First-principles data

Q: What does r²SCAN give for TaPd2 in #139?
A: The cell volume (6 atoms) is 94.72 Å³.

Task: estimate the r²SCAN result for Ni2AgSi4 in #166.
Answer: cell volume (hexagonal axes, 21 atoms) 298.0 Å³ and volume per atom 14.19 Å³

Task: estimate the r²SCAN result for B2 NaCl in Pm-3m.
Answer: cell volume (Z = 1) 41.42 Å³

Task: estimate the PET-OMat-S (machine-learned potential) result for BaNCSCl in #11.
Answer: cell volume (10 atoms) 244.2 Å³ and volume per atom 24.42 Å³

Task: estimate the LDA result for NbIrSn in F-43m.
Answer: cell volume (12 atoms) 230.3 Å³

Task: estimate the r²SCAN result for Mo.
Answer: cell volume (2 atoms) 31.28 Å³ and volume per atom 15.64 Å³

Task: estimate the r²SCAN result for CsCl-type HfCo.
Answer: cell volume 31.68 Å³ and number of atoms in the cell 2

Task: estimate the PBE result for YIr3B2 in #191.
Answer: cell volume (6 atoms) 81.36 Å³

Q: What does PBE give for Ba3Cu2Au2 in Immm?
A: The cell volume (Z = 2) is 430.6 Å³.

Q: What does mBEEF give for MgRhCuGa in #47?
A: The cell volume (4 atoms) is 54.97 Å³.

Task: estimate the PBEsol result for Ti5In11 in P4mm.
Answer: cell volume 318.7 Å³ and number of formula units Z 1

Task: estimate the PBE result for ZrTiO4 in Pnc2.
Answer: cell volume 140.1 Å³ and number of atoms in the cell 12

Task: estimate the r2SCAN+rVV10 result for HgZn3Se4 in Pmn21.
Answer: cell volume 382.2 Å³ and number of atoms in the cell 16

Task: estimate the vdW-DF2 result for L12 Fe3Ga in #221.
Answer: cell volume 52.03 Å³ and number of formula units Z 1

Q: What does r²SCAN give for CaNi2Al2 in #129?
A: The cell volume (10 atoms) is 166.8 Å³ and the volume per atom is 16.68 Å³.

Task: estimate the r²SCAN result for AlP in #136.
Answer: cell volume 171.4 Å³ and number of atoms in the cell 8